Simulation summary

Formula  Space group  Theory  Result
monoclinic NdYb3S6  No. 11  r2SCAN+rVV10  partial DOS of Nd 5d states at EF per eV and Nd atom 0.030; partial DOS of Yb 5d states at EF per eV and Yb atom 0.032; partial DOS of Yb 4f states at EF per eV and Yb atom 1.33; partial DOS of S 3p states at EF per eV and S atom 0.20
rhombohedral SrNi2P  No. 166  r2SCAN meta-GGA  partial DOS of Sr 4d states at EF per eV and Sr atom 0.26; partial DOS of Ni 3d states at EF per eV and Ni atom 0.58; partial DOS of P 3p states at EF per eV and P atom 0.33
VMo2O6  P42/mnm  r2SCAN+U  partial DOS of V 3d states at EF per eV and V atom 0.51; partial DOS of Mo 4d states at EF per eV and Mo atom 0.40; partial DOS of O 2p states at EF per eV and O atom 0.071
monoclinic Sr3Au4In2  No. 12  r2SCAN meta-GGA  partial DOS of Sr 4d states at EF per eV and Sr atom 0.54; partial DOS of Au 5d states at EF per eV and Au atom 0.072; partial DOS of In 5s states at EF per eV and In atom 0.062; partial DOS of In 5p states at EF per eV and In atom 1.02
monoclinic Li2PaCoH8  No. 10  r2SCAN meta-GGA  partial DOS of Pa 6d states at EF per eV and Pa atom 0.20; partial DOS of Pa 5f states at EF per eV and Pa atom 1.44; partial DOS of Co 3d states at EF per eV and Co atom 0.39; partial DOS of H 1s states at EF per eV and H atom 0.016
orthorhombic Ti6Fe5Cu  No. 71  r2SCAN meta-GGA  partial DOS of Ti 3d states at EF per eV and Ti atom 0.59; partial DOS of Fe 3d states at EF per eV and Fe atom 0.70; partial DOS of Cu 3d states at EF per eV and Cu atom 0.28
Sr3Pd2Bi3  Cmcm  r2SCAN+rVV10  partial DOS of Sr 4d states at EF per eV and Sr atom 0.20; partial DOS of Pd 4d states at EF per eV and Pd atom 0.26; partial DOS of Bi 6s states at EF per eV and Bi atom 0.026; partial DOS of Bi 6p states at EF per eV and Bi atom 0.41
rhombohedral La3Ru2  No. 167  r2SCAN meta-GGA  partial DOS of La 5d states at EF per eV and La atom 0.39; partial DOS of La 4f states at EF per eV and La atom 0.028; partial DOS of Ru 4d states at EF per eV and Ru atom 0.19
orthorhombic La3RuSn2  No. 62  r2SCAN meta-GGA  partial DOS of La 5d states at EF per eV and La atom 0.55; partial DOS of La 4f states at EF per eV and La atom 0.074; partial DOS of Ru 4d states at EF per eV and Ru atom 0.88; partial DOS of Sn 5s states at EF per eV and Sn atom 0.014; partial DOS of Sn 5p states at EF per eV and Sn atom 0.53
tetragonal Ni3Pd5  No. 123  r2SCAN meta-GGA  partial DOS of Ni 3d states at EF per eV and Ni atom 1.47; partial DOS of Pd 4d states at EF per eV and Pd atom 0.58
orthorhombic Sr3AuZn  No. 59  r2SCAN meta-GGA  partial DOS of Sr 4d states at EF per eV and Sr atom 0.76; partial DOS of Au 5d states at EF per eV and Au atom 0.041; partial DOS of Zn 3d states at EF per eV and Zn atom 0.004
rhombohedral Hf4C3P  No. 166  r2SCAN meta-GGA  partial DOS of Hf 5d states at EF per eV and Hf atom 0.18; partial DOS of C 2p states at EF per eV and C atom 0.065; partial DOS of P 3p states at EF per eV and P atom 0.12
Pd7InSe2  I4/mmm  r2SCAN meta-GGA  partial DOS of Pd 4d states at EF per eV and Pd atom 0.51; partial DOS of In 5s states at EF per eV and In atom 0.082; partial DOS of In 5p states at EF per eV and In atom 0.096; partial DOS of Se 4p states at EF per eV and Se atom 0.75
tetragonal MgNb3Ru4  No. 139  r2SCAN meta-GGA  partial DOS of Nb 4d states at EF per eV and Nb atom 0.58; partial DOS of Ru 4d states at EF per eV and Ru atom 0.33
Y2Ni15Zn2  R-3m  r2SCAN meta-GGA  partial DOS of Y 4d states at EF per eV and Y atom 0.29; partial DOS of Ni 3d states at EF per eV and Ni atom 0.89; partial DOS of Zn 3d states at EF per eV and Zn atom 0.011
tetragonal Sc4NiRh3  No. 123  r2SCAN meta-GGA  partial DOS of Sc 3d states at EF per eV and Sc atom 0.33; partial DOS of Ni 3d states at EF per eV and Ni atom 0.63; partial DOS of Rh 4d states at EF per eV and Rh atom 0.31